According to DFT-r2SCAN, Cu₂MgY₂ (C2/c) has a principal component of the electric field gradient at the copper site of 3.42 ×10²¹ V/m², a Cu quadrupolar asymmetry parameter ηQ of 0.44, an absolute value of eQV_zz/h at the copper nucleus of 18.2 MHz and a highest Cu NQR frequency of 9.38 MHz. According to DFT-r2SCAN, Ni₆CuS₈ (R-3) has a principal component of the electric field gradient at the copper site of -6.04 ×10²¹ V/m², a Cu quadrupolar asymmetry parameter ηQ of 0.00, an absolute value of eQV_zz/h at the copper nucleus of 32.1 MHz, a highest Cu NQR frequency of 16.1 MHz, a principal component of the electric field gradient at the nickel site of -5.33 ×10²¹ V/m² and a Ni quadrupolar asymmetry parameter ηQ of 0.28. According to DFT-r2SCAN, GaPt₂Sc₂Ge₃ (Cm) has a principal component of the electric field gradient at the gallium site of 6.09 ×10²¹ V/m², a Ga quadrupolar asymmetry parameter ηQ of 0.10, an absolute value of eQV_zz/h at the gallium nucleus of 25.2 MHz and a highest Ga NQR frequency of 12.6 MHz. According to r2SCAN+rVV10, BiAgCaSe₃ (P2₁/m) has a principal component of the electric field gradient at the bismuth site of -12.1 ×10²¹ V/m², a Bi quadrupolar asymmetry parameter ηQ of 0.29, an absolute value of eQV_zz/h at the bismuth nucleus of 124 MHz and a highest Bi NQR frequency of 20.5 MHz. At the r2SCAN+rVV10 level, AgTe₂ (Pa-3) shows a principal component of the electric field gradient at the silver site of 1.11 ×10²¹ V/m², an Ag quadrupolar asymmetry parameter ηQ of 0.00, a principal component of the electric field gradient at the tellurium site of 47.2 ×10²¹ V/m² and a Te quadrupolar asymmetry parameter ηQ of 0.00. At the DFT-r2SCAN level, TcNaCsF₆ (P-31c) shows a principal component of the electric field gradient at the fluorine site of 10.3 ×10²¹ V/m² and a F quadrupolar asymmetry parameter ηQ of 0.06. According to DFT-r2SCAN, chalcocyanite (copper sulfate) has a principal component of the electric field gradient at the copper site of -18.9 ×10²¹ V/m², a Cu quadrupolar asymmetry parameter ηQ of 0.24, an absolute value of eQV_zz/h at the copper nucleus of 100 MHz, a highest Cu NQR frequency of 50.7 MHz, a principal component of the electric field gradient at the sulfur site of -2.88 ×10²¹ V/m² and a S quadrupolar asymmetry parameter ηQ of 0.38. According to r2SCAN+U, Li4NiWO6 (C2) has a principal component of the electric field gradient at the nickel site of -0.70 ×10²¹ V/m², a Ni quadrupolar asymmetry parameter ηQ of 0.98, an absolute value of eQV_zz/h at the nickel nucleus of 2.73 MHz, a highest Ni NQR frequency of 1.57 MHz, a principal component of the electric field gradient at the tungsten site of -5.53 ×10²¹ V/m² and a W quadrupolar asymmetry parameter ηQ of 0.26. At the r2SCAN+rVV10 level, TaTeCl9 (P-1) shows a principal component of the electric field gradient at the tantalum site of 4.29 ×10²¹ V/m², a Ta quadrupolar asymmetry parameter ηQ of 0.81, an absolute value of eQV_zz/h at the tantalum nucleus of 329 MHz, a highest Ta NQR frequency of 65.6 MHz, a principal component of the electric field gradient at the tellurium site of -26.8 ×10²¹ V/m² and a Te quadrupolar asymmetry parameter ηQ of 0.04. At the DFT-r2SCAN level, Cd(OH)F (cadmium hydroxyfluoride) (P2₁2₁2₁) shows a principal component of the electric field gradient at the hydrogen site of 3.59 ×10²¹ V/m², a H quadrupolar asymmetry parameter ηQ of 0.02, an absolute value of eQV_zz/h at the hydrogen nucleus of 0.248 MHz, a highest H NQR frequency of 0.188 MHz, a principal component of the electric field gradient at the fluorine site of -3.10 ×10²¹ V/m² and a F quadrupolar asymmetry parameter ηQ of 0.94. According to DFT-r2SCAN, Sn₂Ga₃FeSc₃ (P-62m) has a principal component of the electric field gradient at the gallium site of -10.1 ×10²¹ V/m², a Ga quadrupolar asymmetry parameter ηQ of 0.19, an absolute value of eQV_zz/h at the gallium nucleus of 41.8 MHz, a highest Ga NQR frequency of 21.0 MHz, a principal component of the electric field gradient at the tin site of -11.4 ×10²¹ V/m² and a Sn quadrupolar asymmetry parameter ηQ of 0.00. At the DFT-r2SCAN level, RhNi₂Ti₃ (P4/mmm) shows a principal component of the electric field gradient at the nickel site of 0.58 ×10²¹ V/m², a Ni quadrupolar asymmetry parameter ηQ of 0.00, an absolute value of eQV_zz/h at the nickel nucleus of 2.28 MHz, a highest Ni NQR frequency of 1.14 MHz, a principal component of the electric field gradient at the rhodium site of -2.32 ×10²¹ V/m² and a Rh quadrupolar asymmetry parameter ηQ of 0.00. According to r2SCAN+rVV10, C16H14NPS2 (Pc) has a principal component of the electric field gradient at the phosphorus site of -12.7 ×10²¹ V/m², a P quadrupolar asymmetry parameter ηQ of 0.22, a principal component of the electric field gradient at the nitrogen site of -5.49 ×10²¹ V/m², a N quadrupolar asymmetry parameter ηQ of 0.12, an absolute value of eQV_zz/h at the nitrogen nucleus of 2.71 MHz and a highest N NQR frequency of 2.12 MHz. At the DFT-r2SCAN level, Sn₃Ir₂RuMg₃ (P-62m) shows a principal component of the electric field gradient at the magnesium site of -0.97 ×10²¹ V/m², a Mg quadrupolar asymmetry parameter ηQ of 0.03, an absolute value of eQV_zz/h at the magnesium nucleus of 4.69 MHz, a highest Mg NQR frequency of 1.41 MHz, a principal component of the electric field gradient at the ruthenium site of 9.29 ×10²¹ V/m² and a Ru quadrupolar asymmetry parameter ηQ of 0.00. At the DFT-r2SCAN level, CaAgSe₂O₆ (C2/c) shows a principal component of the electric field gradient at the silver site of 4.57 ×10²¹ V/m², an Ag quadrupolar asymmetry parameter ηQ of 0.87, a principal component of the electric field gradient at the calcium site of -0.98 ×10²¹ V/m², a Ca quadrupolar asymmetry parameter ηQ of 0.39, an absolute value of eQV_zz/h at the calcium nucleus of 0.970 MHz and a highest Ca NQR frequency of 0.205 MHz. At the DFT-r2SCAN level, Ni₄Zr₃Ge₄ (Immm) shows a principal component of the electric field gradient at the nickel site of 0.97 ×10²¹ V/m², a Ni quadrupolar asymmetry parameter ηQ of 0.61, an absolute value of eQV_zz/h at the nickel nucleus of 3.79 MHz and a highest Ni NQR frequency of 2.01 MHz. At the DFT-r2SCAN level, RhNi₃Se₄ (P-43m) shows a principal component of the electric field gradient at the nickel site of -0.65 ×10²¹ V/m², a Ni quadrupolar asymmetry parameter ηQ of 0.00, an absolute value of eQV_zz/h at the nickel nucleus of 2.55 MHz, a highest Ni NQR frequency of 1.27 MHz, a principal component of the electric field gradient at the rhodium site of 0.00 ×10²¹ V/m² and a principal component of the electric field gradient at the selenium site of 11.6 ×10²¹ V/m². At the DFT-r2SCAN level, FeRh4Zn3 (Pmmm) shows a principal component of the electric field gradient at the iron site of 1.47 ×10²¹ V/m² and a Fe quadrupolar asymmetry parameter ηQ of 0.17. According to r2SCAN+rVV10, ordered Ca₃As₁.₅P₀.₅ (P2₁/c) has a principal component of the electric field gradient at the phosphorus site of 2.31 ×10²¹ V/m² and a P quadrupolar asymmetry parameter ηQ of 0.81. At the DFT-r2SCAN level, Mn3Co3Ga2 (Pmmm) shows a principal component of the electric field gradient at the gallium site of 0.91 ×10²¹ V/m², a Ga quadrupolar asymmetry parameter ηQ of 0.27, an absolute value of eQV_zz/h at the gallium nucleus of 3.78 MHz and a highest Ga NQR frequency of 1.91 MHz. At the r2SCAN+rVV10 level, HfCrTlSe₄ (P2/m) shows a principal component of the electric field gradient at the thallium site of -11.1 ×10²¹ V/m², a Tl quadrupolar asymmetry parameter ηQ of 0.40, a principal component of the electric field gradient at the chromium site of 1.07 ×10²¹ V/m², a Cr quadrupolar asymmetry parameter ηQ of 0.49, an absolute value of eQV_zz/h at the chromium nucleus of 3.89 MHz and a highest Cr NQR frequency of 2.02 MHz. At the DFT-r2SCAN level, marcasite-type iron diphosphide (Pnnm) shows a principal component of the electric field gradient at the iron site of -10.9 ×10²¹ V/m², a Fe quadrupolar asymmetry parameter ηQ of 0.92, a principal component of the electric field gradient at the phosphorus site of -8.17 ×10²¹ V/m² and a P quadrupolar asymmetry parameter ηQ of 0.70. According to DFT-r2SCAN, GaPd₆Ba₂Sb (R-3m) has a principal component of the electric field gradient at the antimony site of 5.80 ×10²¹ V/m², a Sb quadrupolar asymmetry parameter ηQ of 0.00, an absolute value of eQV_zz/h at the antimony nucleus of 76.1 MHz and a highest Sb NQR frequency of 22.8 MHz. According to DFT-r2SCAN, Cr₂InTlO₈ (C2/m) has a principal component of the electric field gradient at the thallium site of -11.8 ×10²¹ V/m², a Tl quadrupolar asymmetry parameter ηQ of 0.21, a principal component of the electric field gradient at the indium site of -1.12 ×10²¹ V/m², an In quadrupolar asymmetry parameter ηQ of 0.90, an absolute value of eQV_zz/h at the indium nucleus of 20.8 MHz and a highest In NQR frequency of 3.23 MHz. According to r2SCAN+U, Cr₂FeRbO₈ (Pnma) has a principal component of the electric field gradient at the rubidium site of -1.68 ×10²¹ V/m², a Rb quadrupolar asymmetry parameter ηQ of 0.97, an absolute value of eQV_zz/h at the rubidium nucleus of 5.41 MHz, a highest Rb NQR frequency of 3.10 MHz, a principal component of the electric field gradient at the iron site of 0.78 ×10²¹ V/m² and a Fe quadrupolar asymmetry parameter ηQ of 0.24. According to DFT-r2SCAN, BiPd₂Ti (P4/mmm) has a principal component of the electric field gradient at the titanium site of 3.24 ×10²¹ V/m², a Ti quadrupolar asymmetry parameter ηQ of 0.00, an absolute value of eQV_zz/h at the titanium nucleus of 19.3 MHz, a highest Ti NQR frequency of 4.14 MHz, a principal component of the electric field gradient at the palladium site of -6.49 ×10²¹ V/m² and a Pd quadrupolar asymmetry parameter ηQ of 0.00. At the DFT-r2SCAN level, In₂Ba₃Si₄ (C2/m) shows a principal component of the electric field gradient at the indium site of 8.42 ×10²¹ V/m², an In quadrupolar asymmetry parameter ηQ of 0.90, an absolute value of eQV_zz/h at the indium nucleus of 157 MHz and a highest In NQR frequency of 24.4 MHz. At the DFT-r2SCAN level, Ti4NbC3N2 (R-3m) shows a principal component of the electric field gradient at the niobium site of -1.02 ×10²¹ V/m², a Nb quadrupolar asymmetry parameter ηQ of 0.00, an absolute value of eQV_zz/h at the niobium nucleus of 7.85 MHz, a highest Nb NQR frequency of 1.31 MHz, a principal component of the electric field gradient at the nitrogen site of -0.29 ×10²¹ V/m² and a N quadrupolar asymmetry parameter ηQ of 0.00. At the DFT-r2SCAN level, KMg2Cl5 (Cmcm) shows a principal component of the electric field gradient at the potassium site of -1.63 ×10²¹ V/m², a K quadrupolar asymmetry parameter ηQ of 0.30, an absolute value of eQV_zz/h at the potassium nucleus of 2.37 MHz, a highest K NQR frequency of 1.20 MHz, a principal component of the electric field gradient at the magnesium site of 1.14 ×10²¹ V/m² and a Mg quadrupolar asymmetry parameter ηQ of 0.41. At the DFT-r2SCAN level, Ru₄Ta₃Mg (Pmmm) shows a principal component of the electric field gradient at the magnesium site of -0.57 ×10²¹ V/m², a Mg quadrupolar asymmetry parameter ηQ of 0.16, an absolute value of eQV_zz/h at the magnesium nucleus of 2.75 MHz and a highest Mg NQR frequency of 0.820 MHz. At the DFT-r2SCAN level, MgCaBaF₆ (P-31c) shows a principal component of the electric field gradient at the barium site of -3.19 ×10²¹ V/m², a Ba quadrupolar asymmetry parameter ηQ of 0.00, an absolute value of eQV_zz/h at the barium nucleus of 18.2 MHz, a highest Ba NQR frequency of 9.12 MHz, a principal component of the electric field gradient at the calcium site of 2.54 ×10²¹ V/m² and a Ca quadrupolar asymmetry parameter ηQ of 0.00. At the DFT-r2SCAN level, AlMg₂ (C2/m) shows a principal component of the electric field gradient at the aluminum site of -0.75 ×10²¹ V/m², an Al quadrupolar asymmetry parameter ηQ of 0.02, an absolute value of eQV_zz/h at the aluminum nucleus of 2.66 MHz and a highest Al NQR frequency of 0.796 MHz.